1. ordered Cd0.4Zn0.6Te [I-4m2], +1.2% shear, axes [100] and [001]: DFT-r2SCAN lowest zone-center optical phonon frequency (negative if imaginary) 32.44 cm⁻¹